First-principles data

PET-OMAD-S+D3(BJ) (machine-learned potential) run on Mg2Al2Te4Se in P-3m1 (remark: without LO-TO splitting) finished: top optical phonon = 417 cm-1